Computed values

r2SCAN meta-GGA gives CaSi$_{3}$ in I4/mmm, No. 139 a maximum phonon energy of 52 meV. HSE06+SOC predicts that electrons in PdF4 in Fdd2 (remark: The electrons are so heavy that they may hop rather than move in bands, which the calculation assumes) has a Seebeck coefficient S at T = 900 K and doping concentration 1e+18 cm⁻³ of -858 μV K⁻¹, a Seebeck coefficient S at T = 900 K and doping concentration 1e+19 cm⁻³ of -660 μV K⁻¹, a Seebeck coefficient S at T = 900 K and doping concentration 1e+20 cm⁻³ of -461 μV K⁻¹ and a Seebeck coefficient S at T = 900 K and doping concentration 1e+21 cm⁻³ of -260 μV K⁻¹.